| Crystal | Space group | System | Method | Calculated band-gap energy [eV] |
|---|---|---|---|---|
| pyrite-type MnSe2 | Pa-3 | on the r2SCAN structure | G₀W₀@r2SCAN+U with spin-orbit coupling | 1.89 |
| HfO5Te | C2/c | - | HSE | 3.96 |
| C12H8S4 | P-1 | - | HSE | 3.18 |
| Cu2Sr2Zn(100) surface | Immm | 6.3 Å film | HSE | 0.00 |